Computed values

| compound | symmetry | method | mean imaginary part of the interband dielectric function from 800 to 2500 nm |
|---|---|---|---|
| HfZrPt$_4$Al$_2$ intermetallic | P$\bar{6}$m2 | r²SCAN | 14 |